DFT results

compound, space group, system, functional, remark, result, measured
Cs2CrCl6, Fm-3m, -, LDA, -, TD-DFT optical penetration depth δ_p at λ = 30.4 nm 151.8 nm; TD-DFT optical penetration depth δ_p at λ = 58.4 nm 9.4 nm; R(30.4 nm) from TDDFT 0.39 %; R(58.4 nm) from TDDFT 12.9 %; optical penetration depth at 30.4 nm divided by that at 58.4 nm 16.2, -
ScHfNb2C4 (scandium hafnium niobium carbide), "R3m, No. 160", -, r²SCAN, -, volumetric mass density 8.01 g/cc; cohesive energy (E_coh) 7.49 eV/atom; density of states at the Fermi energy 0.27 per eV per atom, -
PbFCl-type SrFI, -, -, revPBE, -, computed E_g^dir 4.522 eV, -
NaBr2(ClO2), "C2, No. 5", -, "HSE06, on the structure from r2SCAN, of the electrons alone, at long wavelengths", -, HSE06 birefringence 0.725; refractive index from the HSE06 hybrid functional 1.723, -
KNdTiO4 (potassium neodymium titanium oxide), "P4/nmm, No. 129", -, r2SCAN+rVV10, 4f levels left out, computed min. direct gap 3.05 eV, -
LiSiB, "F-43m, No. 216", -, r²SCAN, -, volumetric mass density 2.45 g/cc; energy above the lowest-energy combination of other phases 38 meV/atom; cohesive energy (E_coh) 4.32 eV/atom, -
B2 ScIr, -, -, PBEsol with the coupling to phonons, -, Sommerfeld coefficient 0.96 mJ/(mol K²), -
BH, "Fmmm, No. 69", -, r²SCAN, -, net magnetic moment μ 0.00 Bohr magnetons per atom, -
Cs2AuC6 (cesium gold carbide), "P-3m1, No. 164", "wavelength: 633, thickness: 10", GGA-PBE, -, smallest principal value of ħω_p 0.70 eV; width of the transparency window above the lowest plasmon 0.78 eV; R(633 nm) 3 %; −ε′/ε″ (633 nm) 0.00; CIE 1976 lightness (L*) 38; red–green coordinate a* -4, -
Na4Ti3OsO12, Pc, no spin, r²SCAN, -, ΔE_f -2.35 eV/atom, -
BeZnO2 (beryllium zinc oxide), "I-42d, No. 122", "(110) slab, 6.1 Å slab", GGA-PBE, -, γ_surf 1.01 J/m², -
SnGeTe2, P21/m, -, r2SCAN+rVV10, -, lowest zone-center optical phonon frequency 23 cm⁻¹; maximum phonon frequency ω_max at Γ (with NAC) 175 cm⁻¹, -
RbBaLaTi3O9, "Cm, No. 8", "gap: HSE06, wavelength: 1550, thickness: 500", r2SCAN with independent particles and HSE06's gap, -, polarization anisotropy of the absorption onset 0.37 eV; linear absorption coefficient at a wavelength of 1550 nm 0.00 per μm; IPA optical dielectric constant 4.94; Abbe value 22.3, -
simple cubic As, -, -, r²SCAN, -, net magnetic moment μ 0.00 Bohr magnetons per atom, -
cubic ReO3, "Pm-3m, No. 221", external pressure of 10 GPa, GGA-PBEsol, -, cell length a 3.703 angstrom; volumetric mass density 7.660 g/cc; mean NN distance 1.851 angstrom; min. Re–1NN distance 1.851 angstrom; first-shell Re bond distance (max.) 1.851 angstrom; dilatation ΔV/V -3.496 %, "ReO3 (D0_9, Pm-3m) at ambient pressure: a = 3.748 Å; ReO3 (Pm-3m) at ambient pressure: density = 7.43 g/cm³"
Pr2MgIrO6 (praseodymium magnesium iridium oxide), "P21/c, No. 14", -, r²SCAN, 4f moments left out; the magnetic order is undecided, net magnetic moment μ 0.10 Bohr magnetons per atom, -
TaMoC2 (tantalum molybdenum carbide), "P-3m1, No. 164", -, GGA-PBEsol, -, atomic volume 10.9 A^3/atom, -
rock salt ScAs, -, external pressure of 5 GPa, r²SCAN, -, DOS near E_F (about ±0.2 eV) 0.110 states/eV per atom, -
ZrNi2Si2 (zirconium nickel silicide), "I4/mmm, No. 139", -, GGA-PBEsol, -, volumetric mass density 6.56 g/cc; density of states at the Fermi energy 0.54 per eV per atom, -
UIrPtAlSi, "P4/nmm, No. 129", H in an interstitial position, r²SCAN, -, binding energy of an extra hydrogen atom to the host lattice -0.24 eV; relaxation volume of one H interstitial 2.1 Å3; net cell magnetic moment change ΔM for one added H atom 0.12 μB, -
intermetallic NiCuAl, "P3m1, No. 156", -, GGA-PBEsol, -, direction-averaged ρλ 8.651 10⁻¹⁶ Ω m²; ρλ perpendicular to the c-axis 8.934 10⁻¹⁶ Ω m²; ρλ along the c-axis 8.136 10⁻¹⁶ Ω m²; Poisson's ratio ν_H in the Hill approximation 0.328; polycrystalline longitudinal sound velocity 5.804 km/s; transverse elastic wave velocity in the polycrystal 2.938 km/s, -
K4HfTe3Cl2, "C2/m, No. 12", -, "r2SCAN, of the electrons alone, at long wavelengths", -, double refraction 0.503; refractive index (RI) 2.202, -
B2 MgLa, "Pm-3m, No. 221", +2% axial strain along [001] at fixed cross-section, LDA, -, DOS near E_F (about ±0.2 eV) 0.968 states/eV per atom; mean Fermi velocity ⟨v_F⟩ 3.857 10⁵ m/s; elastic strain energy 1.777 meV/atom; σ_uniaxial (tensile > 0) 0.973 GPa, -
PbLaSbO6, "P6322, No. 182", -, HSE, -, computed min. direct gap 3.88 eV, -
MnCr4VS8 (manganese chromium vanadium sulfide), "Pm, No. 6", -, r²SCAN, the magnetic order is undecided, net magnetic moment μ 0.00 Bohr magnetons per atom, -
LiCoF4 (lithium cobalt fluoride), "I41md, No. 109", -, r2SCAN+U, -, largest altermagnetic band splitting 0.27 eV; average altermagnetic spin splitting 0.061 eV; energy of the lowest non-altermagnetic order relative to the lowest altermagnetic order 13.0 meV per magnetic atom, -
CeIrPt4Si, P4/mmm, -, r²SCAN, -, ω_log (r2SCAN) 12.4 meV; electron–phonon coupling constant times mean square phonon energy 53 meV², -
CoFe2CrO6 (cobalt iron chromium oxide), "R32, No. 155", -, r2SCAN+U, -, ΔE_f -1.71 eV/atom, -
Ag4PbHgO4 (silver lead mercury oxide), "C2, No. 5", -, r2SCAN+rVV10, -, volumetric mass density 9.10 g/cc; energy above the lowest-energy combination of other phases 64 meV/atom; cohesive energy (E_coh) 3.21 eV/atom, -
RbMnCl4 (rubidium manganese chloride), "R-3, No. 148", -, r2SCAN+U+rVV10, -, maximum local magnetic moment 3.78 μB; μ_0M 0.29 T; energy by which FM order is favored over the best competing order 34 meV per magnetic atom, -
Li3Sb, Fm-3m, -, GGA-PBEsol, doubtful, static k value 20.8, -
intermetallic InW, "Pm-3m, No. 221", -, GGA-PBE, doubtful: it includes the strain energy of another functional's geometry, mixing energy relative to W and In in the Im-3m structure 1032 meV/atom, -